Calculated properties

## zircon-type VYO4
LDA+U results
volume of the conventional unit cell: 309.4 Å³
number of atoms in the cell: 24

## zinc gallium oxide Zn2Ga2O5 (space group R3m)
HSE12 results
volume of the conventional unit cell (hexagonal axes): 292.5 Å³
number of atoms in the cell: 27

## LiTl4F5 (space group I4/m)
r²SCAN results
volume of the conventional unit cell: 364.2 Å³
number of formula units Z: 2

## RbKN6 (space group P4/nbm)
r²SCAN results
volume of the conventional unit cell: 279.0 Å³
number of atoms in the cell: 16
volume per atom: 17.44 Å³

## ZnGePAs (space group Cm)
HSE06 results
volume of the conventional unit cell: 173.3 Å³
number of atoms in the cell: 8

## NaRh2AsO6 (space group C2/m)
r²SCAN results
volume of the conventional unit cell (Z = 2): 255.6 Å³
volume per atom: 12.78 Å³

## Cs3Fe4P4O16 (space group P1)
r²SCAN results
volume of the conventional unit cell: 463.9 Å³
number of formula units Z: 1

## Ba3MgNb2O9 (space group P-3m1)
LDA results
volume of the conventional unit cell (Z = 1): 196.5 Å³

## ThNiAl2 intermetallic (space group Cmcm)
r²SCAN results
volume of the conventional unit cell (Z = 4): 303.4 Å³

## GaLiAsCl (space group I2_12_12_1)
MACE-MPA-0 (machine-learned potential) results
volume of the conventional unit cell (16 atoms): 372.3 Å³

## TbLaLi2O2Se2 (space group P4mm)
r²SCAN results
volume of the conventional unit cell: 144.1 Å³
number of atoms in the cell: 8

## NaK2PO4 (space group I-4)
r²SCAN results
volume of the conventional unit cell (16 atoms): 248.3 Å³